Simulation summary

PBEsol with the coupling to phonons run on Y6Ag2In (Immm) finished: Sommerfeld coefficient γ = 33.03 mJ/(mol K²)